First-principles data

| Formula | Case | Functional | E_vac − E_CBM [eV] |
|---|---|---|---|
| zircon-type CaCrO4(110) surface | 2 O termination above CaCr, from the bulk band edges | DFT-r2SCAN | 5.37 |